When Sc2Te in #62 is calculated with r2SCAN+rVV10, the volume of the unit cell (Z = 12) is 843.8 Å³ and the volume per atom is 23.44 Å³.